SnGeSeTe in Pm / DFT-LDA / conventional cell volume (8 atoms): 209.0 Å³
MnPt₂Ni₄ in P1̄ / DFT (PBEsol) / conventional cell volume (Z = 1): 85.52 Å³
ThTiBr₈ in Cm / r²SCAN+rVV10 / unit-cell volume: 669.6 Å³ / number of formula units Z: 2
MgZnIn₄O₈ in F4̄3m / MACE-MPA-0+D3(BJ) (machine-learned potential) / volume of the conventional unit cell (56 atoms): 723.4 Å³
Pb₃ZrTi₂O₉ in Cm / DFT (PBEsol) / cell volume: 393.5 Å³ / number of atoms in the cell: 30
RuNiCu in P4mm / r2SCAN meta-GGA / volume of the conventional unit cell (Z = 2): 72.23 Å³ / volume per atom: 12.04 Å³
Ba₂NiPt₂ in P3̄m1 / DFT (PBEsol) / cell volume V: 153.8 Å³ / number of formula units Z: 1
Cs18Ti4O17 in P-1 / r2SCAN meta-GGA / unit-cell volume (78 atoms): 2016 Å³ / volume per atom: 25.84 Å³
Hf₄O₅ in I4/m / DFT (PBEsol) / conventional cell volume: 207.8 Å³ / number of atoms in the cell: 18
Ni₅SiSe₂ in I4/mmm / rVV10 / unit-cell volume: 233.7 Å³ / number of atoms in the cell: 16 / volume per atom: 14.61 Å³
CaNbNO₂ in P4mm / MS1 / volume of the conventional unit cell: 69.47 Å³ / number of atoms in the cell: 5
Y₄Se₃S in Cmmm / r²SCAN+rVV10 / unit cell volume (16 atoms): 369.1 Å³
VCo4Ga3 in I4/mmm / PET-OMat-S (machine-learned potential) / unit-cell volume: 191.8 Å³ / number of formula units Z: 2
Tl₂Te in P3̄m1 / HSE06+D3 / cell volume: 99.63 Å³ / number of formula units Z: 1 / volume per atom: 33.21 Å³
NaAlSi in P6̄m2 / PET-OMAD-S (machine-learned potential) / unit cell volume (Z = 1): 69.98 Å³
V2W7N10 in Pmm2 / r2SCAN meta-GGA / unit cell volume (19 atoms): 205.8 Å³
In7GaN5Sb3 in R3m / PET-MAD-S 1.6 (machine-learned potential) / cell volume V (hexagonal axes, 48 atoms): 1013 Å³
Mg2YCu2 in I4/mmm / r2SCAN meta-GGA / unit cell volume: 194.6 Å³ / number of formula units Z: 2 / volume per atom: 19.46 Å³
RbMgZnCl₅ in C2/c / r²SCAN+rVV10 / unit-cell volume (Z = 4): 828.2 Å³
Bi₂In₂GaSbSe₉ in Cm / PET-OMat-S+D3(BJ) (machine-learned potential) / volume of the conventional unit cell (Z = 2): 772.3 Å³
Ir3Pt2B3 in R3m / DFT-LDA / unit cell volume (hexagonal axes, 24 atoms): 276.2 Å³ / volume per atom: 11.51 Å³
AgHg₂BS₄ in Pmn2₁ / HSE06 hybrid DFT / volume of the unit cell (16 atoms): 333.7 Å³
Cu2Sb in P4/nmm / r2SCAN meta-GGA / unit-cell volume: 96.84 Å³ / number of formula units Z: 2 / volume per atom: 16.14 Å³
AuAl₅Si₄ in I4/mmm / r2SCAN meta-GGA / unit cell volume (Z = 2): 314.2 Å³ / volume per atom: 15.71 Å³
FeCr₂S₄ in C2/m / HSE06 hybrid DFT / cell volume V: 187.8 Å³ / number of formula units Z: 2 / volume per atom: 13.42 Å³
Ba₄Au₃ in R3̄m / PET-OMat-S (machine-learned potential) / cell volume (hexagonal axes): 792.5 Å³ / number of formula units Z: 3
cubic LaTiO₃ / MACE-MPA-0 (machine-learned potential) / unit cell volume: 62.01 Å³ / number of atoms in the cell: 5
Tl₂CrNbCl₆ in C2/m / r2SCAN meta-GGA / unit cell volume (Z = 2): 524.2 Å³
Al₈Te₂Se₃S₃ in P3m1 / PBE+D3(BJ) / unit cell volume: 395.3 Å³ / number of formula units Z: 1
ZrTi₃N₄ in Cmmm / DFT (PBEsol) / cell volume V: 159.2 Å³ / number of formula units Z: 2 / volume per atom: 9.950 Å³
LaAl₂Sb in P4/mmm / HSE06 hybrid DFT / volume of the unit cell: 95.61 Å³ / number of atoms in the cell: 4
PbSnBi2 in R3m / DFT-LDA / unit cell volume (hexagonal axes, Z = 3): 372.1 Å³ / volume per atom: 31.01 Å³